Simulation summary

VFe4AlPb2 [R-3m] by HSE => theoretical bandgap energy 0.85 eV
Cu8Sb [I4/mmm] by r²SCAN => imaginary part of the interband dielectric function at 0.5 eV 84, imaginary part of the interband dielectric function at 0.75 eV 77, imaginary part of the interband dielectric function at 1 eV 34, imaginary part of the interband dielectric function at 1.25 eV 16, imaginary part of the interband dielectric function at 1.5 eV 14, imaginary part of the interband dielectric function at 2 eV 9.3
SrMg(110) (Pm-3m)/InGaAs2(100) (P-4m2) [zincblende (110)] by r2SCAN+rVV10 => smallest cross-interface atomic separation 2.89 Å, interface dipole (ID) -1.45 eV
CaVSi2O6 [C2/c] by r2SCAN+U => density 3.57 g/cm^3, E_hull (compound itself excluded from the hull) -10 meV/atom
P63mc BeO(11-20) on Cmcm Gd3NbO7(111) by r2SCAN+rVV10 with HSE06 band edges (remark: 4f levels left out) => valence-band edge of BeO above that of Gd3NbO7 -1.41 eV, conduction-band edge of BeO above that of Gd3NbO7 3.92 eV
Sr2Zn2O2TeS [P3m1] by r²SCAN => E_hull 26 meV/atom, E_coh 4.10 eV atom⁻¹, density 4.85 g/cm^3, formation enthalpy with spin-orbit coupling -1.918 eV atom⁻¹
Li2HfF6 [P-31m], missing F atom by r2SCAN with HSE06 band edges (remark: further charges may be stable) => transition level ε(+1/0) measured from the VBM 7.58 eV, transition level ε(+1/0) measured down from the CBM 2.33 eV, transition level ε(0/-1) measured from the VBM 8.84 eV, transition level ε(0/-1) measured down from the CBM 1.07 eV
YSn3/InAs(110) interface by r2SCAN with HSE06 band edges (remark: this method failed its lab check) => Φ_Bn -0.56 eV, Φ_Bp 0.81 eV
CaFeTaO5 [C2/c] by r2SCAN+U => E_hull 47 meV/atom, density 5.60 g/cm^3, formation enthalpy with spin-orbit coupling -2.836 eV atom⁻¹
Zr2MnSi2 [C2/m] by r²SCAN => elastic constant C46 0.9 GPa
AlF3 [Cmmm] by r²SCAN => E_hull 50 meV/atom, E_coh 5.38 eV atom⁻¹, density 2.81 g/cm^3; vs observed: AlF3 (R-3c): cohesive energy 2067.5 kJ/mol (298.15 K, enthalpy of atomisation at 298 K), density 3.197 g/cm³ (293 K)
Bi4Po3S3 [R3m] by r2SCAN+rVV10 => E_hull 15 meV/atom, E_coh 2.97 eV atom⁻¹, density 8.34 g/cm^3, formation enthalpy with spin-orbit coupling -0.192 eV atom⁻¹
LiBaMgGaS4 [I-4] by r2SCAN, of the electrons alone, at long wavelengths => optical birefringence 0.035, real part of the refractive index 2.132
FeNi6Pt [P-6m2] by r2SCAN + spin-orbit coupling => local orbital moment on Fe for spin quantisation along the a axis 0.050 Bohr magnetons, local orbital moment on Pt for spin quantisation along the a axis 0.124 Bohr magnetons
KAuO2 [Pmmm], holes by r2SCAN + spin-orbit coupling => 300 K Seebeck coefficient when doped to 1e+18 carriers per cubic centimeter 594 μV K⁻¹, 300 K Seebeck coefficient when doped to 1e+19 carriers per cubic centimeter 397 μV K⁻¹, 300 K Seebeck coefficient when doped to 1e+20 carriers per cubic centimeter 213 μV K⁻¹, 300 K Seebeck coefficient when doped to 1e+21 carriers per cubic centimeter 109 μV K⁻¹
Ho3Au3Sb4 [I-43d] by r²SCAN => single-axis rms displacement u_rms (Ho, 298 K) 0.094 Å, single-axis rms displacement u_rms (Au, 298 K) 0.095 Å, single-axis rms displacement u_rms (Sb, 298 K) 0.084 Å